Simulation summary

When the Co19Si8B4(110) surface in C2, no. 5 is calculated with r²SCAN (remark: on the Co side of (110), next to Co), the barrier to splitting adsorbed H2O in r2SCAN is 0.58 eV, the transition-state energy for splitting H2O in r2SCAN is -0.05 eV and the energy of H2O's fragments side by side in r2SCAN is -1.36 eV.